Calculated properties

- Hf3Ta2Ga3 [P63/mcm]: r²SCAN states at Fermi level with spin-orbit coupling 0.35 per eV per atom
- IrNb3S8 [C2/c, #15]: r²SCAN+rVV10 states at Fermi level with spin-orbit coupling 0.34 per eV per atom, cohesive energy with spin-orbit coupling 5.29 eV/atom
- Hf2Ru3In [P4/mmm, #123]: r²SCAN states at Fermi level with spin-orbit coupling 0.36 per eV per atom
- (O2)Bi2F7 [C2/m, #12]: r²SCAN+rVV10 states at Fermi level with spin-orbit coupling 0.46 per eV per atom
- Sc8Ta [I4/mmm, #139]: r²SCAN states at Fermi level with spin-orbit coupling 1.15 per eV per atom, cohesive energy with spin-orbit coupling 4.28 eV/atom
- Pt2CrAl [P4/mmm, #123]: r²SCAN states at Fermi level with spin-orbit coupling 0.22 per eV per atom, cohesive energy with spin-orbit coupling 5.06 eV/atom
- Ni4Au2Sn7 [C2/m, #12]: r²SCAN states at Fermi level with spin-orbit coupling 0.34 per eV per atom
- Ti6AuAs2 [P-62m, #189]: r²SCAN states at Fermi level with spin-orbit coupling 0.64 per eV per atom
- Sc2Pd3Au2 [C2/m, #12]: r²SCAN states at Fermi level with spin-orbit coupling 0.39 per eV per atom
- Ta2WAu [Cmmm, #65]: r²SCAN states at Fermi level with spin-orbit coupling 0.51 per eV per atom
- PuAsN [Cmcm, #63]: r²SCAN states at Fermi level with spin-orbit coupling 0.40 per eV per atom
- Sr2Rh4SnSb3 [P-4m2]: r²SCAN states at Fermi level with spin-orbit coupling 0.56 per eV per atom
- TiIrGe [P-6m2, #187]: r²SCAN states at Fermi level with spin-orbit coupling 0.46 per eV per atom
- Sr2AgAu4Si3 [P-4m2, #115]: r²SCAN states at Fermi level with spin-orbit coupling 0.33 per eV per atom
- Sc3WRu4 [R-3m]: r²SCAN states at Fermi level with spin-orbit coupling 0.28 per eV per atom, cohesive energy with spin-orbit coupling 6.04 eV/atom
- Ni2Pt [Pnma, #62]: r²SCAN states at Fermi level with spin-orbit coupling 1.15 per eV per atom, cohesive energy with spin-orbit coupling 4.85 eV/atom
- Cs3TlMn2Br9 [P-3m1, #164]: r²SCAN+U+rVV10 states at Fermi level with spin-orbit coupling 0.16 per eV per atom
- Cu2ZnSnTe2Se2 [C2, #5]: r²SCAN+rVV10 states at Fermi level with spin-orbit coupling 0.009 per eV per atom
- PdPt2Zn [P4/mmm]: r²SCAN states at Fermi level with spin-orbit coupling 0.93 per eV per atom
- CaFeAuP [P4/nmm]: r²SCAN states at Fermi level with spin-orbit coupling 0.35 per eV per atom
- quadruple perovskite Cu3Mn4ThO12: r²SCAN+U states at Fermi level with spin-orbit coupling 0.20 per eV per atom
- La2CoNi3Sb4 [P-4m2]: r²SCAN states at Fermi level with spin-orbit coupling 0.32 per eV per atom
- HfRhPt4 [C2/m, #12]: r²SCAN states at Fermi level with spin-orbit coupling 0.72 per eV per atom, cohesive energy with spin-orbit coupling 5.99 eV/atom
- Hf3Fe8Ga [R3m, #160]: r²SCAN states at Fermi level with spin-orbit coupling 0.54 per eV per atom